{"formula": "diaspore (AlO₂H)", "xc": "optB86b-vdW", "conventional cell volume [Å³]": 119.0, "number of formula units Z": 4}
{"formula": "SnZnCu₂SeS₃", "sg": "P1, triclinic", "xc": "r2SCAN", "conventional cell volume [Å³]": 165.1, "number of formula units Z": 1}
{"formula": "AgCo₃Nb₂", "sg": "R-3m, rhombohedral", "xc": "PET-OMat-S (machine-learned potential)", "conventional cell volume (hexagonal axes, 18 atoms) [Å³]": 253.9, "volume per atom [Å³]": 14.11}
{"formula": "Ca2Bi2O4IBr", "sg": "Pm", "xc": "MACE-MPA-0+D3(BJ) (machine-learned potential)", "conventional cell volume [Å³]": 207.1, "number of formula units Z": 1}
{"formula": "PbK₄O₄", "sg": "P-1, triclinic", "xc": "r2SCAN", "conventional cell volume (18 atoms) [Å³]": 374.6, "volume per atom [Å³]": 20.81}
{"formula": "Pb₂CdMgP₄", "sg": "I-4, tetragonal", "xc": "r2SCAN", "conventional cell volume [Å³]": 428.2, "number of formula units Z": 2}
{"formula": "MoWS₄", "sg": "P-6m2, hexagonal", "xc": "LDA", "conventional cell volume [Å³]": 101.9, "number of formula units Z": 1, "volume per atom [Å³]": 16.99}
{"formula": "Lu10CuAu", "sg": "I4/mmm", "xc": "r2SCAN", "conventional cell volume (Z = 2) [Å³]": 637.2, "volume per atom [Å³]": 26.55}
{"formula": "InAlSe2", "sg": "Cm", "xc": "r2SCAN", "conventional cell volume (16 atoms) [Å³]": 442.7}
{"formula": "Ti2WAl2Ga", "sg": "C2/m", "xc": "HSE06", "conventional cell volume (Z = 2) [Å³]": 191.6}
{"formula": "BaFr₂Cl₄", "sg": "I4/mmm, tetragonal", "xc": "HISS", "conventional cell volume (Z = 2) [Å³]": 632.6, "volume per atom [Å³]": 45.19}
{"formula": "CoFe₄Hf", "sg": "F-43m, cubic", "xc": "PET-OMat-S (machine-learned potential)", "conventional cell volume (24 atoms) [Å³]": 307.0}